DFT results

## intermetallic MgAg6Al in P4/mmm, No. 123
r2SCAN results
cell volume: 136.2 Å³
number of atoms in the cell: 8
volume per atom: 17.03 Å³